V7TaLu3SiO24 [No. 1] by HSE06 (remark: the magnetic order is undecided) -> total magnetization 3.00 μB per formula unit
NbFeO4 [No. 12] by r2SCAN+U -> total magnetic moment 0.00 μB per formula unit
Sn4VS6Se4 [No. 156] by LDA (VWN) (remark: another spin order may be lower) -> total spin moment per formula unit 1.11 μB
CuMn2NaAs2 [No. 109] by HSE06 -> net magnetisation per formula unit 0.00 Bohr magnetons